MACE-MPA-0 (machine-learned potential) run on ZrCo5NiSi6 [Cmm2] finished: conventional cell volume (Z = 2) = 313.6 Å³
DFT (PBEsol) run on Zn4SnSe5 [I4/mmm] finished: conventional cell volume (20 atoms) = 399.4 Å³